DFT results

| compound | space group | method | conventional cell volume [Å³] | number of atoms in the cell |
|---|---|---|---|---|
| Sr3CaPt2Cu2Al8 | Cm | DFT-HSE06 | 687.8 | 32 |